{"compound": "Cs6MgTl6Sn6", "space_group": "R-3", "method": "r2SCAN", "energy of formation [eV per atom]": -0.3}
{"compound": "SrRhBi3", "space_group": "Pmn21", "method": "r2SCAN+rVV10", "interband ε2 (3 eV)": 15, "interband ε2 (5 eV)": 7.0}
{"compound": "WMoTe4", "space_group": "P-6m2", "method": "r2SCAN shifted to the HSE06 gap with spin–orbit coupling", "refractive index at 589 nm (across c)": 4.85, "refractive index at 589 nm (along c)": 3.93}
{"compound": "P6/mmm ThNi2(10-10) on P42/mnm SnO2(100)", "method": "r2SCAN+rVV10 with HSE06 band edges", "remark": "this method failed a lab check: a barrier's change between two metals on one substrate", "electron barrier [eV]": -0.52, "hole barrier [eV]": 3.37}